With r²SCAN, we obtain for InSc6S3 in P2_1/m an energy above hull of 94 meV/atom, a cohesive energy of 4.88 eV/atom, a states at Fermi level of 0.57 per eV per atom, an unenhanced Sommerfeld coefficient of 13.3 mJ/(mol K²) and a density of 3.86 g/cm³.